crystal; space group; case; theory; result; experimental value
Pr(SO4)(OH); P21/c; at 300 K; DFT-r2SCAN; "median phonon MFP for thermal transport 17 nm; median group velocity of heat-carrying phonons 2.9 km/s; median relaxation time of heat-carrying phonons 5.4 ps"; -
trigonal kalsilite (AlKSiO4); -; -; DFT-r2SCAN; "convex hull distance ΔE_hull 0.0 meV per atom; atomization energy per atom 5.95 eV atom⁻¹; ρ 2.61 g cm⁻³"; AlKSiO4 (kaliophilite): density = 2.58 g/cm³